Calculated properties

compound & symmetry & case & functional & remark & result \\
\hline
tetragonal CaYPd$_2$ & P4/mmm, tetragonal & - & PET-OMat-S (machine-learned potential) & without LO-TO splitting & highest Γ-point phonon frequency 200 1/cm \\
tetragonal lutetium digermanate & - & neutral germanium monovacancy, Ge-rich & r²SCAN & - & change in total magnetic moment 0.0 Bohr magnetons \\
orthorhombic Sr$_2$LaGaO$_5$ & Fmmm, orthorhombic & antisite strontium on the lanthanum sublattice, defect formation energy minimized over growth conditions & r2SCAN with HSE06 band edges & - & formation energy (E$_F$ = E$_g$/2) -1.13 eV \\
tetragonal La$_2$FeIr$_4$P$_3$ & P-4m2, tetragonal & - & r²SCAN & - & DOS at the Fermi level 0.31 per eV per atom \\